* TlAg3CdTiO6 (P-6c2): DFT-HSE06 volume 14.7 Å³ per atom
* hexagonal titanium germanide TiGe2 (P6222), spin-orbit: if heavy: r²SCAN with the coupling to phonons Sommerfeld coefficient γ in r2SCAN, with any correction for spin-orbit coupling 4.14 mJ/(mol K²)
* wurtsalt ZnZrN2 (P3m1), temperature: 300: Boltzmann equation in r²SCAN mean lattice thermal conductivity at 300 K by the Boltzmann equation in r2SCAN 8.25 W/(m K), lattice thermal conductivity in its worst direction at 300 K by the Boltzmann equation in r2SCAN 7.12 W/(m K), ratio of the best direction's lattice thermal conductivity to the worst's at 300 K by the Boltzmann equation in r2SCAN 1.24, mean width of the phonons, as a share of their frequency, at 300 K by the Boltzmann equation in r2SCAN 3.41 %, share of the lattice thermal conductivity that is tunnelling between modes at 300 K by the Boltzmann equation in r2SCAN 4.54 %
* La2Cu3InSn4 (P-4m2): DFT-r2SCAN quadrupole coupling size (In) 123 MHz, highest NQR line (In) 20.6 MHz
* Ti4MoRh3 (I4/mmm): DFT-r2SCAN volume 14.8 Å³ per atom
* monoclinic Ba6SbB3S12 (P21/c), cell and ions relaxed in r2SCAN+rVV10: r²SCANh calculated least direct gap 3.42 eV
* triclinic C15H15N5O3Zn (P-1): r²SCAN+rVV10 energy above hull 181 meV/atom, cohesive energy 4.96 eV/atom, density 1.64 g/cm³
* SiO2(100) (I-42d)/As2Se3(010) (P21/c): r²SCAN+rVV10 shortest distance across 1.78 Å